First-principles data

1. KHgTlSe in F-43m: HSE calculated band gap 1.7 eV
2. FePt4Zn in P4/mmm, -4.5% biaxial strain in the (001) plane: GGA-PBEsol lattice constant a 2.621 Å, lattice constant c 11.87 Å, density 18.36 g/cm³, mean distance to the nearest neighbour 2.621 Å, longest distance from Zn to its first shell of neighbours 2.669 Å, strain normal to the (001) plane 5.476 %
3. CsRb3W2S8 in P-3m1: r²SCAN+rVV10 mean electron effective mass 1.90 m_e
4. LiTl(NO3)2 in C2/c: r²SCAN field gradient Vzz (Li) -0.055 ×10²¹ V/m², field gradient's asymmetry (Li) 0.91, quadrupole coupling size (Li) 0.053 MHz, highest NQR line (Li) 0.030 MHz, field gradient Vzz (Tl) 1.79 ×10²¹ V/m², field gradient's asymmetry (Tl) 0.77
5. tetragonal FePd(101) with a cubic LuPd(111) overlayer: r²SCAN+rVV10 work of separation 3.01 J/m², shortest distance across 2.61 Å, contact potential -0.76 eV
6. La7Ni17 in I-42m: r²SCAN formation energy -0.2 eV/atom
7. K8Na4P2BiSb in Imm2: GGA-PBEsol energy of mixing from K4Na2PSb and K4Na2PBi in the P-6m2 structure 0.200 meV/atom
8. PtAlSi in F-43m: r²SCAN calculated band gap 0.0 eV
9. RuPSe in P2_1/c, at 300 kelvin: r²SCAN cubic forces at classical thermal displacements percent of harmonic 11, four phonon percent of heat carrying phonons scattering 2, tunnelling percent of conductivity 0.00
10. Mo2PtC in P-3m1, B substituting for C (BC), on 1 of 9 sublattice sites: HSE density of states within about 0.4 eV of the Fermi level 0.526 states/eV per atom
11. LaAlPb in I4_1md: GGA-PBEsol formation energy -0.4 eV/atom
12. a-ZrO2 with a VZr overlayer: r²SCAN (remark: a learned potential made the glass) work function of the parted electrode 3.61 eV, unrelaxed work of separation 4.21 J/m²
13. Sc3Te in P4/mmm: r²SCAN nearest neighbours (Sc–Te) 3.12 Å, nearest neighbours (Sc–Sc) 3.16 Å
14. Ca2Al2Te5 in P-3m1, +0.8% equibiaxial strain in (0001): HSE06+D3 calculated band gap 1.0 eV
15. Hf2ON2 in P1: r²SCAN shifted to the HSE06 gap refractive index at 589 nm (at 23° from b) 2.56, refractive index at 589 nm (at 32° from c) 2.56, refractive index at 589 nm (at 24° from a) 2.58
16. Pd8Se in I4/mmm: r²SCAN formation energy 0.0 eV/atom
17. MgMn4Si8O22 in P1: r²SCAN+U energy above hull 56 meV/atom, density 3.32 g/cm³
18. Ba4PtP in P2/m: HSE density of states within about 0.4 eV of the Fermi level 0.553 states/eV per atom
19. Na2BaSnTe4 in I-42m: r²SCAN+rVV10 shear modulus 7.9 GPa, Young's modulus 21.4 GPa, Poisson ratio 0.36, density 5.06 g/cm³, hydrostatic bulk modulus 25.9 GPa, universal anisotropy index 6.2
20. ScGa(BO3)2 in R-3, (10-14) surface, ending in O over O and ScGaB2O2, from the bulk band edges: r²SCAN surface electron affinity 2.9 eV
21. Ca4IrSn8 in Pmm2: r²SCAN interband ε2 (3 eV) 9.4, interband ε2 (5 eV) 5.6
22. Sr2ErBiO6 in P21/c: r²SCAN (remark: 4f levels left out) energy above hull 0.0 meV/atom, density 7.34 g/cm³, formation energy with spin-orbit coupling -2.659 eV/atom
23. CuBi2As in P4/mmm: r²SCAN net magnetic moment 0.0 μB/atom
24. Yb2CdGe2 in P4/mbm: r²SCAN unscreened plasma energy of free electrons 2.92 eV, least unscreened plasma energy over polarisations 2.49 eV, lowest plasmon 13.56 eV, sunlight absorbed by an opaque piece 48 %, daylight through a 10 nm film 36 %, width of hyperbolic range 0.00 eV